{"formula": "AlMn2B2 MAB phase", "sg": "#65", "case": "(001)-plane biaxial strain: +3%", "xc": "r2SCAN", "longest distance from B to its first shell of neighbours [Å]": 1.784, "strain normal to the (001) plane [%]": -1.359}